With r2SCAN with HSE06 band edges, we obtain for interstitial H in Zn4B6O13 (space group I-43m) (in the growth that favours it most) a formation energy with the Fermi level at midgap of 1.10 eV.

With r²SCAN, we obtain for K₂Mg(CO₃)₂ (potassium magnesium carbonate) (space group R-3m, #166) an electron Fröhlich parameter α_e of 4.28, an e⁻ polaron binding energy of 262 meV, a m*_pol (electron) of 3.2 m_e, a Fröhlich polaron coupling constant for holes of 6.29 and an average LO phonon energy of 58 meV.

With HSE, we obtain for SrPb2MnBr8 (space group P2/m) a max. abs. magnetic moment per Mn atom (within atomic spheres) of 4.57 μ_B.

Calculations on the (110) face of Ni₅O₈ (space group C2/m, #12) (terminated by O over Ni, from the bulk band edges) with r2SCAN+U yield a surface ionization energy of 5.3 eV.

With r²SCAN, we obtain for AuCu₄Sc₅ (space group P4/mmm, #123) a bulk modulus B of 100 GPa.

With mTASK, we obtain for RbMg4Sb3 (space group P4/mmm) (+1% uniaxial strain along [001], other dimensions held) a harmonic average of the effective mass of holes over crystal directions of 0.595 m_e.

With r2SCAN+rVV10, we obtain for I₂OPa (space group R3m, #160) (at 600 K) a lattice thermal conductivity of 3.0 W/(m K), a k_L (no isotope scattering) of 3.0 W/(m K), a lattice thermal conductivity κ_L for 100 nm grains of 2.4 W/(m K), a phonon thermal diffusivity D_ph of 2.0 mm²/s, a C_V/V of 1.50 MJ/(m³ K) and a heat-capacity-weighted anharmonic linewidth-to-frequency ratio in percent of 2.0.

Calculations on C₈H₂₈AgBiBr₈N₄ (space group P-1, #2) with r2SCAN+rVV10 yield a Br 4p orbital occupancy per atom of 5.6 and an occupied Br 4p band center relative to the valence band maximum of -2.24 eV.

With r²SCAN, we obtain for CaPt₂TiZn (space group I-4m2, #119) a volume-normalized absorption cross section of a small nanosphere in water (400–700 nm) of 14 μm²/μm³ and a volume-normalized absorption cross section of a small nanosphere in water (700–1350 nm) of 7.2 μm²/μm³.

With HSE, we obtain for a pair made of a Sc dopant on a Si site and an interstitial O atom (Sc(Si)–Oᵢ) in 4H-silicon carbide (remark: shallow levels aren't counted) a highest charge state in which the defect is stable of 1 e and a lowest stable charge state of -3 e.

With r²SCAN, we obtain for Mn2CuGa4 (space group I4/mmm) a shear elastic modulus of 28.5 GPa, an elastic modulus of 77.5 GPa, a Poisson's ratio σ of 0.36, a volumetric mass density of 7.15 g/cm3, a modulus of hydrostatic compression of 92.7 GPa and an elastic anisotropy index Aᵁ of 20.

With r²SCAN, we obtain for In3Ga2Sn3 (space group P-1) a volume-normalized absorption cross section of a small nanosphere in water (400–700 nm) of 5.9 μm²/μm³ and a volume-normalized absorption cross section of a small nanosphere in water (700–1350 nm) of 1.6 μm²/μm³.

Calculations on Ba₂O₅W (space group Pnma, #62) with HSE (remark: without LO-TO splitting) yield an ω_max(Γ) of 864 cm^-1.

With r2SCAN+rVV10, we obtain for Ba3CrS5 (space group P63/mcm) a Ba 5d projected DOS at the Fermi level (states/eV per Ba atom) of 0.014, a Cr 3d projected DOS at the Fermi level (states/eV per Cr atom) of 0.009 and a S 3p projected DOS at the Fermi level (states/eV per S atom) of 0.10.

Calculations on a neutral Na vacancy (VNa) (site 1 of 2) in MnNa₂Se₄Sn (space group P-4, #81) (32-atom cell) with r²SCAN yield a mean outward NN displacement Δr around the defect of -0.221 Å and a largest atomic shift in the host crystal of 0.562 Å.

Calculations on Cd5Hg2STe6 (space group Cm) (+1.2% biaxial strain in the (001) plane) with Stillinger-Weber (force field) yield an elastic strain energy of 2.035 meV per atom and an avg. in-plane stress (+ = tension) of 0.829 GPa.

With HSE, we obtain for CGe₂SiSn₄ (space group Amm2, #38) (+0.8% uniaxial strain along [100]) a lowest Γ-point phonon frequency excluding acoustic modes (imaginary reported as negative) of 47.59 cm^-1.

With r²SCAN, we obtain for Rb₂SeO₄ (rubidium selenate) (space group Pnma, #62) a single-axis rms displacement u_rms (Rb, 0 K) of 0.053 Å, a single-axis rms displacement u_rms (Se, 0 K) of 0.043 Å and a single-axis rms displacement u_rms (O, 0 K) of 0.078 Å.

Calculations on BrLaO₄W (space group C2/m, #12) with r²SCAN yield a La 5d orbital occupancy per atom of 1.1, an occupied La 5d band center relative to the valence band maximum of -3.60 eV, a La 4f orbital occupancy per atom of 0.2, an occupied La 4f band center relative to the valence band maximum of -2.71 eV, a W 5d orbital occupancy per atom of 3.1 and an occupied W 5d band center relative to the valence band maximum of -5.09 eV.

Calculations on I4/mcm TlInTe2(211) on I41/a BaAu2O4(101) with r2SCAN+rVV10 yield a work per unit area to separate the interface into two free surfaces of 1.52 J/m², a shortest film–substrate distance of 2.02 Å and an interface dipole potential of 0.52 eV.

With GGA-PBEsol, we obtain for Ag₂SiTe₃ (space group P2₁/c, #14) an E_form of 0.0 eV atom⁻¹.

Calculations on Ba₂Mn₃O₁₈Se₆ (space group P2₁/c, #14) with r2SCAN+U yield an average Bader volume per Ba atom of 24.1 Å³, an average Bader volume per Mn atom of 9.1 Å³, an average Bader volume per Se atom of 15.9 Å³ and an average Bader volume per O atom of 15.1 Å³.

Calculations on Ag₂BeGeS₄ (space group I-4, #82) with r²SCAN yield a bandgap temperature coefficient dE_g/dT at 300 K of -0.45 meV/K, a ΔE_g(ZPR) of -142 meV, a ΔE_g at 300 K relative to the static-lattice gap of -212 meV, an E_g(300 K) − E_g(0 K) of -70 meV and an orientationally averaged clamped-ion permittivity of 6.40.

Calculations on InTiF4 (space group C2/c) with r2SCAN+U yield a site-resolved magnetic moment (Ti) of 0.72 μ_B.